Within r²SCAN+U and HSE06, MnNa2O4Si in Pc, no. 7 is found to have an elastic constant C11 of 116 GPa, an elastic constant C12 of 46.2 GPa, an elastic constant C13 of 62.0 GPa, an elastic constant C22 of 118 GPa, an elastic constant C23 of 74.1 GPa and an elastic constant C33 of 114 GPa.